Simulation summary

- As2ScY2 (space group P4/mbm): r2SCAN meta-GGA energy above hull (E_hull) 82 meV/atom, E_coh per atom 4.97 eV/atom, Fermi-level density of states 0.70 per eV per atom, unenhanced Sommerfeld coefficient γ 8.25 mJ/(mol K²), density ρ 5.44 g/cc
- GaMn5 (space group Cmmm): r2SCAN meta-GGA energy above hull (E_hull) 16 meV/atom, E_coh per atom 3.26 eV/atom, Fermi-level density of states 0.51 per eV per atom, unenhanced Sommerfeld coefficient γ 7.20 mJ/(mol K²), density ρ 6.51 g/cc
- PdPt6Rh2 (space group C2/m): r2SCAN meta-GGA energy above hull (E_hull) 54 meV/atom, E_coh per atom 5.43 eV/atom, Fermi-level density of states 1.01 per eV per atom, unenhanced Sommerfeld coefficient γ 21.33 mJ/(mol K²), density ρ 18.1 g/cc, energy of formation including the spin-orbit interaction 0.024 eV/atom
- As2CoMg2Ru (space group Ibam): r2SCAN meta-GGA energy above hull (E_hull) 115 meV/atom, E_coh per atom 3.77 eV/atom, Fermi-level density of states 0.54 per eV per atom, unenhanced Sommerfeld coefficient γ 7.62 mJ/(mol K²), density ρ 6.14 g/cc
- In3La3PtRh2 (space group P-62m): r2SCAN meta-GGA energy above hull (E_hull) 26 meV/atom, E_coh per atom 4.85 eV/atom, Fermi-level density of states 0.55 per eV per atom, unenhanced Sommerfeld coefficient γ 11.79 mJ/(mol K²), density ρ 9.13 g/cc, energy of formation including the spin-orbit interaction -0.894 eV/atom
- BiLa2Se (space group R-3m): r²SCAN+rVV10 energy above hull (E_hull) 22 meV/atom, E_coh per atom 5.19 eV/atom, Fermi-level density of states 0.48 per eV per atom, unenhanced Sommerfeld coefficient γ 4.52 mJ/(mol K²), density ρ 7.32 g/cc, energy of formation including the spin-orbit interaction -1.761 eV/atom
- AuAsTe2 (space group P4/mmm): r²SCAN+rVV10 energy above hull (E_hull) 80 meV/atom, E_coh per atom 2.94 eV/atom, Fermi-level density of states 0.45 per eV per atom, unenhanced Sommerfeld coefficient γ 4.28 mJ/(mol K²), density ρ 9.05 g/cc, energy of formation including the spin-orbit interaction 0.038 eV/atom
- Sb2Se (space group Cmm2): r²SCAN+rVV10 energy above hull (E_hull) 88 meV/atom, E_coh per atom 2.84 eV/atom, Fermi-level density of states 0.35 per eV per atom, unenhanced Sommerfeld coefficient γ 2.46 mJ/(mol K²), density ρ 6.33 g/cc, energy of formation including the spin-orbit interaction -0.068 eV/atom
- Li5Tl2 (space group R-3m): r2SCAN meta-GGA energy above hull (E_hull) 0.0 meV/atom, E_coh per atom 1.99 eV/atom, Fermi-level density of states 0.33 per eV per atom, unenhanced Sommerfeld coefficient γ 5.39 mJ/(mol K²), density ρ 5.68 g/cc, energy of formation including the spin-orbit interaction -0.304 eV/atom
- CrCu3F8 (space group C2): r²SCAN+U energy above hull (E_hull) 103 meV/atom, Fermi-level density of states 0.18 per eV per atom, unenhanced Sommerfeld coefficient γ 5.3 mJ/(mol K²), density ρ 4.21 g/cc
- AsGaNi6 (space group P4/mmm): r2SCAN meta-GGA energy above hull (E_hull) 25 meV/atom, E_coh per atom 4.43 eV/atom, Fermi-level density of states 0.56 per eV per atom, unenhanced Sommerfeld coefficient γ 10.64 mJ/(mol K²), density ρ 9.31 g/cc
- La6Si2Te3Se (space group C2/m): r²SCAN+rVV10 energy above hull (E_hull) 10 meV/atom, E_coh per atom 5.40 eV/atom, Fermi-level density of states 0.39 per eV per atom, unenhanced Sommerfeld coefficient γ 11.0 mJ/(mol K²), density ρ 5.88 g/cc, energy of formation including the spin-orbit interaction -1.632 eV/atom